DFT results

A nearest-neighbor Be(Al)–Li(Al) pair in AlN was studied in HSE06 (remark: shallow levels aren't counted), where its highest stable charge state equals 1 e and its most negative stable charge state equals -3 e.
Within HSE06, B on Si's site next to Te on Si's site in diamond cubic Si in Fd-3m (remark: shallow levels aren't counted) is found to have a highest stable charge state of 1 e and a most negative stable charge state of 0 e.